Calculations on tetragonal Ag₄AlGa₃La₂ (P-4m2) with DFT (r2SCAN) yield a n(La 5d) per atom summed over filled states of 2.1, a normalized first moment of the occupied La 5d projected density of states about EF of -2.02 eV, a n(La 4f) per atom summed over filled states of 0.1, a normalized first moment of the occupied La 4f projected density of states about EF of -1.56 eV, a n(Ag 4d) per atom summed over filled states of 9.7 and a normalized first moment of the occupied Ag 4d projected density of states about EF of -5.29 eV.

Calculations on PaFeAsN (P4/nmm) with DFT (r2SCAN) yield a n(Pa 6d) per atom summed over filled states of 2.2, a normalized first moment of the occupied Pa 6d projected density of states about EF of -4.50 eV, a n(Pa 5f) per atom summed over filled states of 1.6, a normalized first moment of the occupied Pa 5f projected density of states about EF of -2.57 eV, a n(Fe 3d) per atom summed over filled states of 6.7 and a normalized first moment of the occupied Fe 3d projected density of states about EF of -2.94 eV.

Calculations on monoclinic HfNp₂S₆Tl₂ (C2/m) with r2SCAN+rVV10 yield a n(Tl 6s) per atom summed over filled states of 1.9, a centroid of the occupied Tl 6s PDOS (E_VBM = 0) of -5.03 eV, a n(Tl 6p) per atom summed over filled states of 0.9, a n(Np 6d) per atom summed over filled states of 2.0, a n(Np 5f) per atom summed over filled states of 4.2 and a centroid of the occupied Np 5f PDOS (E_VBM = 0) of -0.49 eV.

With DFT (r2SCAN), we obtain for Sc4Ru5Al (P4/mmm) a n(Sc 3d) per atom summed over filled states of 1.8, a normalized first moment of the occupied Sc 3d projected density of states about EF of -1.84 eV, a n(Ru 4d) per atom summed over filled states of 7.6, a normalized first moment of the occupied Ru 4d projected density of states about EF of -1.74 eV, a n(Al 3p) per atom summed over filled states of 2.0 and a normalized first moment of the occupied Al 3p projected density of states about EF of -3.20 eV.

With DFT (r2SCAN), we obtain for tetragonal AuRhY₂ (P4/mmm) a n(Y 4d) per atom summed over filled states of 2.1, a normalized first moment of the occupied Y 4d projected density of states about EF of -2.55 eV, a n(Rh 4d) per atom summed over filled states of 8.4, a normalized first moment of the occupied Rh 4d projected density of states about EF of -2.44 eV, a n(Au 5d) per atom summed over filled states of 9.6 and a normalized first moment of the occupied Au 5d projected density of states about EF of -5.15 eV.

Calculations on monoclinic C₁₀H₉Br₄N₃Pt (P2₁/m) with r2SCAN+rVV10 yield a n(H 1s) per atom summed over filled states of 0.6, a centroid of the occupied H 1s PDOS (E_VBM = 0) of -6.21 eV, a n(Br 4p) per atom summed over filled states of 5.4 and a centroid of the occupied Br 4p PDOS (E_VBM = 0) of -1.69 eV.

Calculations on orthorhombic Al₂Y₂Zn (Immm) with DFT (r2SCAN) yield a n(Y 4d) per atom summed over filled states of 2.1, a normalized first moment of the occupied Y 4d projected density of states about EF of -1.41 eV, a n(Zn 3d) per atom summed over filled states of 9.9, a normalized first moment of the occupied Zn 3d projected density of states about EF of -7.33 eV, a n(Al 3p) per atom summed over filled states of 2.6 and a normalized first moment of the occupied Al 3p projected density of states about EF of -2.29 eV.

With r2SCAN+rVV10, we obtain for monoclinic Ag₂Br₈Ta (P2/m) a n(Ag 4d) per atom summed over filled states of 9.8, a normalized first moment of the occupied Ag 4d projected density of states about EF of -3.00 eV, a n(Ta 5d) per atom summed over filled states of 3.4, a n(Br 4p) per atom summed over filled states of 5.3 and a normalized first moment of the occupied Br 4p projected density of states about EF of -2.56 eV.